ordered TlKSe₀.₅S₀.₅ (Pmc2₁), 1 + 1 superlattice / PBEsol / direction-averaged hole mass m_h (harmonic mean): 1.720 mₑ
RbF (Pm3̄m) / r²SCAN / average Bader volume of Rb: 22.2 Å³ / average Bader volume of F: 16.3 Å³